At the r2SCAN+rVV10 level, PbBr2Cl2 (space group C2/m) shows a frequency of the lowest Γ-point optical mode of 23 cm^-1 and a highest Γ-point phonon frequency including LO–TO splitting of 269 cm^-1.